DFT-r2SCAN gives a neutral Rh-on-P antisite (next to 3 Hf and 6 Rh) in HfRhP (P31m) (27-atom cell) a mean outward relaxation of the nearest neighbours around the defect of 0.039 angstrom and a largest atomic shift in the host crystal of 0.139 angstrom.